According to r2SCAN, SnVTa2 [Ama2] has a largest spin moment within a sphere of 1.07 μB and a best other order less best altermagnet of -26 meV per magnetic atom. According to r²SCAN+U, SrNi2P2O8 [R-3] has a largest spin moment within a sphere of 1.72 μB.